Simulation summary

Within r2SCAN+U, SrMn3O4 in I-42m is found to have a noncollinear (NCL) energy gain ΔE vs. the lowest collinear (CL) state of 6.7 meV per magnetic atom, a frozen-geometry noncollinear (NCL) energy gain of 7.9 meV per magnetic atom, a noncoplanar stabilization energy relative to the most stable coplanar or collinear spin configuration of 0.0 meV per magnetic atom, a stabilization energy of the most stable spin configuration found, collinear or not, relative to the trial's own configuration of 6.7 meV per magnetic atom, a relative spin angle θ for the closest neighbors that are not collinear of 123 ° and a resultant moment per magnetic site with spin orientations relaxed of 0.15 μB.